Mg2ZnHgS4 [P-42m] by DFT-PBEsol => lowest optical phonon at the zone centre (negative if imaginary) 43.39 cm⁻¹, mean electronic relative permittivity 5.724, long-wavelength refractive index (mean over directions) 2.392